{"formula": "AgCuAl2S4", "sg": "I-4", "case": "temperature: 600, bands: hse06, carriers: holes, doping: 19", "xc": "derived from AMSET without the carriers' screening of phonons (r2SCAN's bands fitted to HSE06's, with spin-orbit coupling), and from the phonons' Boltzmann equation (r2SCAN)", "maximum p-type thermoelectric figure of merit at 600 K (κ_L scaled from 300 K)": 0.348}